PET-OMAD-S (machine-learned potential) run on NbNiGe2Si2 (space group C2, monoclinic) finished: unit-cell volume (12 atoms) = 173.6 Å³
HSE run on Sc8Zr2ZnHg (space group I4/mmm) finished: unit-cell volume = 561.4 Å³, number of formula units Z = 2
SevenNet-l3i5+D3(BJ) (machine-learned potential) run on α-quartz SiO2 (space group P3121) finished: unit-cell volume (Z = 3) = 113.6 Å³
GGA-PBEsol run on PbGePAs (space group Cm, monoclinic) finished: unit-cell volume (Z = 2) = 173.8 Å³
GGA-PBEsol run on LaTi2BiO6 (space group Cm, monoclinic) finished: unit-cell volume = 242.5 Å³, number of formula units Z = 2, volume per atom = 12.12 Å³
PET-MAD-S 1.6 (machine-learned potential) run on LiBr (space group P4_2/mnm, tetragonal) finished: unit-cell volume (8 atoms) = 207.2 Å³
r²SCAN run on Ca3Y5Ni4Si8 (space group Pm, monoclinic) finished: unit-cell volume (20 atoms) = 383.4 Å³
PET-OMAD-S (machine-learned potential) run on Pd7CuAs2 (space group I4/mmm, tetragonal) finished: unit-cell volume = 307.5 Å³, number of atoms in the cell = 20, volume per atom = 15.37 Å³
rigid-ion Morse (force field) run on BaSr2Zr3O9 (space group P4/mmm, tetragonal) finished: unit-cell volume = 217.7 Å³, number of atoms in the cell = 15
r2SCAN+rVV10 run on KInZr2O6 (space group R-3) finished: unit-cell volume (hexagonal axes, 30 atoms) = 516.9 Å³
HSE run on LiBa16Cu31O32 (space group C2/m) finished: unit-cell volume = 2670 Å³, number of atoms in the cell = 160
r²SCAN run on Rh3S4 (space group Fd-3m, cubic) finished: unit-cell volume (56 atoms) = 943.6 Å³
r2SCAN+rVV10 run on GeSi (space group Pnma, orthorhombic) finished: unit-cell volume = 169.4 Å³, number of formula units Z = 4
r²SCAN run on Ta3BC3 (space group Imm2, orthorhombic) finished: unit-cell volume = 147.4 Å³, number of atoms in the cell = 14
r2SCAN+rVV10 run on ErH2(BH4) (space group Pmmn, orthorhombic) finished: unit-cell volume (Z = 2) = 133.3 Å³, volume per atom = 8.330 Å³
PET-OMat-S (machine-learned potential) run on Ti2CoAl (space group I4/mmm) finished: unit-cell volume = 231.8 Å³, number of atoms in the cell = 16
r²SCAN run on Fe6Co5Ni (space group Cmmm, orthorhombic) finished: unit-cell volume = 274.7 Å³, number of atoms in the cell = 24
HISS run on Ni3Al2Bi (space group P-6m2, hexagonal) finished: unit-cell volume (Z = 1) = 91.59 Å³
r²SCAN run on ZrSi2 (space group Cmcm) finished: unit-cell volume = 200.8 Å³, number of formula units Z = 4, volume per atom = 16.73 Å³
rVV10 run on Tl3SCl (space group C2/m, monoclinic) finished: unit-cell volume (Z = 4) = 624.5 Å³
GGA-PBE run on Ba6Fe3Ge5Te5 (space group R-3m) finished: unit-cell volume (hexagonal axes) = 1850 Å³, number of atoms in the cell = 57
r²SCAN run on TlSmW2O8 (space group C2/m, monoclinic) finished: unit-cell volume (48 atoms) = 670.6 Å³, volume per atom = 13.97 Å³
optB86b-vdW run on GeS (space group R3m, rhombohedral) finished: unit-cell volume (hexagonal axes, 6 atoms) = 121.6 Å³
LDA run on Ca3N2 (space group P6_3/mmc, hexagonal) finished: unit-cell volume (10 atoms) = 178.6 Å³